Simulation summary

We ran r²SCAN on the (210) surface of CsAu3Ga2 (Pnma) and found that its work function φ is 2.94 eV.

When a substitutional silicon impurity at the phosphorus site ($\mathrm{Si_{P}}$) in BaP$_3$ (C2/m) (site multiplicity 4, Wyckoff letter i, coordinates 0.41, 0, 0.02) is calculated with r2SCAN+rVV10 with HSE06 band edges, the ZPL position for hole capture by a center of charge -1 is 0.61 eV, the lattice relaxation energy for hole capture by the -1 charge state is 0.25 eV, the classical activation energy for non-radiative capture of a hole by the defect with charge -1 is 0.13 eV and the vertical emission energy for radiative hole capture by the -1 state is 0.36 eV.

When Mg on Ga's site in CuGa2AsSe2 (I-4m2) (in the growth that favours it most) is calculated with r2SCAN with HSE06 band edges, the formation energy at the VBM for charge state 0 is 1.18 eV and the formation energy at the VBM for charge state -1 is 1.24 eV.

We ran r²SCAN on Cr3ZnB (Cmcm, No. 63) and found that its average volume per atom is 12.3 Å³ per atom.

When MgMoNi2C (P4/mmm) is calculated with r²SCAN, the v$_t$ (polycrystal) is 3.631 km s⁻¹ and the Debye temperature from elastic constants is 524.0 K.

We ran r2SCAN+rVV10 on C11H13N3O8 (P-1) and found that its energy offset between the first and second valence bands is 0.03 eV.

When Fr$_4$PuO$_5$ (I4) is calculated with r2SCAN+U, the principal EFG component V$_{zz}$ at the Fr site is -28.0 ×10²¹ V/m² and the Fr quadrupolar asymmetry parameter η$_Q$ is 0.78.

We ran r2SCAN+rVV10 on CaV$_2$F$_{12}$ (P$\bar{1}$) and found that its energy above hull (E$_{hull}$) is 0.0 meV/atom, its crystal binding energy relative to isolated atoms is 4.75 eV per atom and its ρ$_{calc}$ is 3.10 g/cm3.